First-principles data

## CsLuO2 [P63/mmc], carriers: electrons
a thermal average over PBEsol's bands (fitted to HSE06's) results
m*_cond (electrons, HSE06 bands): 0.453 m₀